Calculated properties

Within r2SCAN meta-GGA, LaPd2GeSi (space group I4mm) is found to have an energy above hull of 0.0 meV/atom, a cohesive energy of 5.06 eV/atom, a states at Fermi level of 0.50 per eV per atom, an unenhanced Sommerfeld coefficient of 5.90 mJ/(mol K²) and a density of 7.97 g/cm³. Y3MgC4 (space group Immm) was studied in r2SCAN meta-GGA, where its energy above hull equals 75 meV/atom, its cohesive energy equals 5.91 eV/atom, its states at Fermi level equals 0.29 per eV per atom, its unenhanced Sommerfeld coefficient equals 5.52 mJ/(mol K²) and its density equals 4.77 g/cm³.